Simulation summary

| crystal | symmetry | method | result |
|---|---|---|---|
| hcp Rh | P63/mmc | MEAM (force field) | unit cell volume (2 atoms) 27.46 Å³; volume per atom 13.73 Å³ |
| FrKCl2 | R-3m | PBEsol+SOC | unit cell volume (hexagonal axes, 12 atoms) 437.6 Å³ |
| AlPdO2 | P63/mmc | SevenNet-l3i5 (machine-learned potential) | unit cell volume 86.35 Å³; number of formula units Z 2 |
| AlBiO3 | Cm | DFT (PBEsol) | unit cell volume 117.5 Å³; number of atoms in the cell 10; volume per atom 11.75 Å³ |
| CdSn4SeTe4 | R3m | DFT (PBEsol) | unit cell volume (hexagonal axes, Z = 3) 876.2 Å³ |
| IBr3 | P-1 | rev-vdW-DF2 | unit cell volume 275.5 Å³; number of formula units Z 2 |
| Ti4LaBa3O12 | Im-3m | r2SCAN+U | unit cell volume 504.8 Å³; number of formula units Z 2 |
| PdPtRhW | P4mm | DFT (PBEsol) | unit cell volume (Z = 1) 58.63 Å³ |